Calculated properties

iridium copper boride Ir4Cu2B3 (Amm2) by r²SCAN -> unit cell volume (Z = 2) 202.5 Å³, volume per atom 11.25 Å³
magnesium cadmium oxide Mg4Cd3O7 (R-3m) by GGA-PBE -> unit cell volume (hexagonal axes, 42 atoms) 475.6 Å³, volume per atom 11.32 Å³
SiO2 (C2) by optB88-vdW -> unit cell volume (Z = 8) 408.5 Å³, volume per atom 17.02 Å³
CoCu4NiAl6 intermetallic (P2/m) by MACE-MPA-0 (machine-learned potential) -> unit cell volume 151.3 Å³, number of formula units Z 1
HfSeTe (P-3m1) by optB88-vdW -> unit cell volume (Z = 2) 171.6 Å³
NaSc(SeO3)2 (Pnma) by HSEsol -> unit cell volume (Z = 4) 559.6 Å³
chalcopyrite MgSiAs2 by PBEsol+D3(BJ) -> unit cell volume (16 atoms) 362.7 Å³, volume per atom 22.67 Å³
Ge5SSe2Te2 (R-3m) by PET-OMat-S (machine-learned potential) -> unit cell volume (hexagonal axes) 715.7 Å³, number of formula units Z 3, volume per atom 23.86 Å³